Within r2SCAN, Sn3Si3C8 (space group R3m) (external pressure of 6 GPa) is found to have a unit-cell edge length a of 3.219 Å, a cell length c of 55.40 Å, a mass density of 5.377 g/cm³, a mean nearest-neighbor separation of 1.881 Å, a shortest C–X distance (X in the first shell) of 1.575 Å and a d_max from C to its first coordination shell of 2.179 Å.

CsSn4Bi3 (space group P4/mmm) was studied in HSE03, where its min. optical phonon freq. at Γ (imag. as negative) equals 25.18 cm^-1.

Within r²SCAN+rVV10, amorphous 29In2O3-41.3ZnO-29.7GeO2 (mol%) (remark: a learned potential made the glass; this method failed its lab check; its conductivities tend to be low) is found to have a κ_AF(100 K) of 0.424 W/mK, a κ_AF(150 K) of 0.543 W/mK, a κ_AF(200 K) of 0.621 W/mK, a κ_AF(250 K) of 0.673 W/mK, a κ_AF(400 K) of 0.752 W/mK and a κ_AF(500 K) of 0.775 W/mK.

cubic TmMg (100) grown on C49 ZrSi2 (010) was studied in r²SCAN+rVV10, where its work of separation per unit area equals 4.16 J/m2, its minimum distance across the interface d_min equals 2.90 Å and its contact potential difference Φ(TmMg) − Φ(ZrSi2) equals -2.32 eV.

Within PET-OMat-S (machine-learned potential), AlGa2As2Sb (space group P3m1) (remark: without LO-TO splitting) is found to have a highest-frequency Γ mode without LO–TO splitting of 348 cm^-1.

Sm2Co(SO4)2(TeO3)2 (space group P-1) was studied in r²SCAN+U, where its effective density of states in the valence band at room temperature equals 4.8e+20 cm⁻³, its spacing between the uppermost valence band and the next one of like spin equals 0.06 eV and its energy separation between the spin-up and spin-down valence-band maxima equals 0.07 eV.

Within r²SCAN+rVV10, C13H16F3NO (space group P-1) is found to have a density-of-states mass of conduction electrons of 5.0 mₑ, an effective density of states in the conduction band at room temperature of 2.8e+20 cm⁻³, an energy separation to the next conduction band of 0.09 eV, a valence-band hole effective mass of 26 mₑ, a valence band DOS mass of 11 mₑ and an effective density of states in the valence band at room temperature of 9.6e+20 cm⁻³.

Within PBEsol, ZrSi3O8 (space group Cmmm) is found to have a computed direct gap E_g,dir of 2.848 eV.

Within r²SCAN+U and HSE06, Ba2VO4 (space group P21/c) is found to have a high-frequency relative permittivity of 3.69, an ionic permittivity of 14.0, a RI of 1.92, a birefringence Δn of 0.053, a reflectance in the transparent region below the gap of 0.100 and an electronic contribution to the polarizability of 13.7 Å³ per formula unit.

Within PBEsol, Mg3N2 (space group P63/mmc) is found to have a min. optical phonon freq. at Γ (imag. as negative) of 137.1 cm^-1.

The (110) surface of ScHfZnIn (space group P4mm) (6.7 Å film) was studied in r2SCAN, where its work function equals 3.96 eV.

The (011) surface plane of V2FeGe (space group Ama2) (outermost layer a half-occupied layer of Fe, subsurface V2Ge) was studied in r2SCAN, where its work function equals 4.23 eV.

The 99Ru Mössbauer parameters of NbMoRu (space group P4/nmm) was studied in r2SCAN, where its chemical isomer shift of Ru relative to ruthenium metal equals -0.11 mm/s, its e²qQ for Ru equals -0.09 mm/s, its V_zz at the Ru nucleus equals -1.14 ×10²¹ V/m² and its asymmetry parameter of the electric field gradient at Ru equals 0.00.

Within r2SCAN, the (331) surface plane of In4AsP3 (space group P-43m) is found to have a surface energy σ of 0.85 J/m2.

Within r2SCAN, LiMgNbO4 (space group P4122) is found to have a G of 51 GPa and a Young's modulus E of 134 GPa.

Within r2SCAN, V6CoSi (space group Pm-3) is found to have an imaginary part of the dielectric constant due to interband transitions at 0.5 eV of 91, an imaginary part of the dielectric constant due to interband transitions at 0.75 eV of 60, an imaginary part of the dielectric constant due to interband transitions at 1 eV of 64, an imaginary part of the dielectric constant due to interband transitions at 1.25 eV of 73, an imaginary part of the dielectric constant due to interband transitions at 1.5 eV of 54 and an imaginary part of the dielectric constant due to interband transitions at 2 eV of 33.